formula; space group; method; result
trigonal Cd₃Hg₃Se₅Te; P3m1, No. 156; PBEsol; "conventional cell volume 352.9 Å³; number of formula units Z 1"
rhombohedral BaCo₆Ni₆B₆; R3̄m, No. 166; r2SCAN; "unit cell volume (hexagonal axes, Z = 3) 582.0 Å³; volume per atom 10.21 Å³"
NaAlWO5; Cc; PBEsol; "unit cell volume 401.0 Å³; number of formula units Z 4"
V14OsSb; Pm-3m; r2SCAN; "volume of the conventional unit cell 219.8 Å³; number of atoms in the cell 16"
monoclinic In₃Al₂Sb₅; Cm, No. 8; PBEsol; "conventional cell volume 645.4 Å³; number of formula units Z 2; volume per atom 32.27 Å³"
cubic Ba₂RuTaO₆; Fm3̄m, No. 225; r2SCAN+rVV10; "unit cell volume 527.9 Å³; number of atoms in the cell 40"
trigonal CaCd₂O₃; P3̄m1, No. 164; r2SCAN; unit cell volume (Z = 1) 80.18 Å³
cubic ytterbium telluride (YbTe); Fm3̄m, No. 225; rVV10; cell volume V (Z = 4) 251.6 Å³
cubic LiAu₃TiTe₄; P4̄3m, No. 215; r2SCAN+rVV10; conventional cell volume (Z = 1) 249.8 Å³
MnFeScO4; Imma; r2SCAN; "conventional cell volume 321.4 Å³; number of atoms in the cell 28; volume per atom 11.48 Å³"
rhombohedral ordered Hg₀.₈Mg₀.₂Se₀.₂Te₀.₈; R3m, No. 160; PET-OMAD-S (machine-learned potential); "unit cell volume (hexagonal axes) 995.8 Å³; number of atoms in the cell 30"
AuSe; I4/m; PBEsol; "unit cell volume (Z = 8) 384.5 Å³; volume per atom 24.03 Å³"